1. GeRu₄Si (P-6m2, #187): PBE (remark: another spin order may be lower) magnetic moment 1.58 μB per formula unit
2. Ca3Lu2Hf3O12 (Ia-3d): r2SCAN net magnetic moment 0.00 μB/formula unit
3. FeMnSe₃ (Cmc2₁, #36): MS-B86bl (remark: another spin order may be lower) magnetic moment 2.62 μB/formula unit
4. BaCa₂O₃ (C2/m, #12): r2SCAN net magnetic moment 0.00 μB per formula unit
5. LiCoNbS4 (P3m1): r2SCAN (remark: the magnetic order is undecided) total magnetic moment 0.50 μB per formula unit
6. F₈MnRu (C222₁, #20): r²SCAN+U (remark: the magnetic order is undecided) magnetic moment 1.0 μB/formula unit
7. FOY (Imma, #74): r2SCAN magnetic moment 0.00 μB per formula unit
8. LiMgPt₂Sb₂ (I-42d, #122): r2SCAN total magnetic moment per formula unit 0.00 μB
9. AlNi₂Pd (P4/mmm, #123): PBEsol+SOC (remark: another spin order may be lower) magnetic moment per formula unit 0.62 μB
10. BaCuFeO₃ (P4/nmm, #129): r²SCAN+U magnetic moment 0.00 μB/formula unit
11. LiLuPdSn (F-43m, #216): r²SCAN+rVV10 total magnetic moment 0.00 μB/formula unit
12. Al2FeCo3 (P-3m1): PBEsol total spin moment per formula unit 5.00 μB
13. rock-salt BHf (Fm-3m, #225): PBE total magnetic moment 0.00 μB per formula unit
14. As₂Si (P-42m, #111): r²SCAN+rVV10 net moment m per formula unit 0.00 Bohr magnetons
15. HfSnO4 (P2/c): r²SCANh magnetic moment 0.00 μB/formula unit
16. Cr₁₀Ge₃In₂Sn (Fmm2, #42): PBE total spin moment 0.00 μB per formula unit
17. B₃CCa₄Mn₃O₁₅ (P6₃, #173): r²SCAN+U total magnetic moment 12.00 μB/formula unit
18. SrMn2Si2 (Fmmm): PBEsol (remark: another spin order may be lower) net magnetic moment 3.73 μB/formula unit
19. InSSm₃ (Pnma, #62): r²SCAN+rVV10 (remark: 4f moments left out; the magnetic order is undecided) total magnetic moment 0.96 μB per formula unit
20. FeNiPt₂ (P4/mmm, #123): PBE magnetic moment 4.22 μB/formula unit
21. S₂Ta (P6₃mc, #186): r²SCAN+D4 total magnetic moment 0.00 μB per formula unit
22. Be₂O₃Rb₂ (R-3c, #167): r²SCAN+rVV10 total spin moment 0.00 μB per formula unit
23. O₅TiW (P2₁/c, #14): r²SCAN+rVV10 total magnetic moment 0.00 μB/formula unit
24. Cu₂O₃Sr (Cmmm, #65): r²SCAN+U total spin moment 0.00 μB/formula unit
25. As₂BaBi (C2/m, #12): r2SCAN net magnetic moment 0.00 μB per formula unit
26. Bi₂Li₃Rh₂ (R-3m, #166): r2SCAN net moment 0.00 μB/formula unit
27. Co₂Ni₂Pt₃Ru (P4mm, #99): PBEsol (remark: another spin order may be lower) magnetic moment 3.88 μB/formula unit
28. C₆NbTi₅ (C2/m, #12): r2SCAN magnetic moment per formula unit 0.00 μB
29. RbCO2F (P21/m): r2SCAN magnetic moment per formula unit 0.00 μB
30. Cu₂MoO₄ (I4₁/amd, #141): HSEsol total magnetic moment 0.00 μB per formula unit
31. AgNi (R-3m, #166): PBE net magnetic moment 0.29 μB per formula unit
32. MoNbTe₄ (Pm, #6): rev-vdW-DF2 magnetic moment 0.00 μB per formula unit